Simulation summary

crystal; symmetry; case; method; result
orthorhombic PtRuZnZr; Pmmm; -; PBEsol; "minimum optical phonon frequency ω_min at the Γ point (imaginary modes negative) 125.2 cm⁻¹; total EPC strength λ 0.097; 300 K electron mean free path 31.90 nm"
orthorhombic In₃Mg₆Ni; Pnnm; -; r2SCAN; E_f -0.05 eV per atom
Y2Se3; Fddd; at 300 K; r2SCAN+rVV10; "lattice thermal conductivity (κ_l) along [100] 3.7 W/mK; κ_L,b 3.4 W/mK; lattice thermal conductivity along the c axis 3.5 W/mK"
monoclinic O₂Se₂SnSr₂; C2/m; conduction electrons; r2SCAN + spin-orbit coupling; "thermopower at 300 K for a doping level of 1e+18 cm⁻³ -618 μV K⁻¹; thermopower at 300 K for a doping level of 1e+19 cm⁻³ -422 μV K⁻¹; thermopower at 300 K for a doping level of 1e+20 cm⁻³ -241 μV K⁻¹; thermopower at 300 K for a doping level of 1e+21 cm⁻³ -83 μV K⁻¹"
tetragonal Hf₄InSn(101); P4/mcc; 4.3 Å slab; HSEsol; theoretical bandgap 0.00 eV
monoclinic Bi₂O₆RhSc; P2₁/c; -; r2SCAN; "⟨V_Bader⟩(Bi) 16.8 Å³; ⟨V_Bader⟩(Sc) 8.2 Å³; ⟨V_Bader⟩(Rh) 11.7 Å³; ⟨V_Bader⟩(O) 12.0 Å³"
orthorhombic AlPd₃Y₃; Cmcm; -; r2SCAN; electronic density of states at the Fermi level N(E_F) 0.53 per eV per atom
trigonal AlBiO₆Te; P312; -; r2SCAN shifted to the HSE06 gap + spin-orbit coupling; "threshold energy for direct absorption of 1 per micrometer 3.39 eV; theoretical offset of the absorption onset above the band gap 0.12 eV; threshold energy for direct absorption of 10 per micrometer 3.95 eV; α at 589 nm (direct transitions only) 0.00 per μm; ideal PCE at 0.5 μm absorber thickness (direct transitions only) 1.7 %"
trigonal AcGeHZn; P3m1; -; HSE06; theoretical bandgap 0.73 eV
SrTiO₃(100) on a ZnAs₂(100) substrate; -; -; r2SCAN+rVV10 with HSE06 band edges; "valence band discontinuity ΔE_v (positive if higher in SrTiO₃) -2.98 eV; conduction band discontinuity ΔE_c (positive if higher in SrTiO₃) -0.52 eV"
monoclinic AuCl₂HRb₄; P2/m; with the lattice vectors of Cs₄AuHCl₂; PBEsol; theoretical bandgap 2.12 eV
cubic F₆FeFr₂Tl; Fm3̄m; -; HSE06; theoretical bandgap 4.10 eV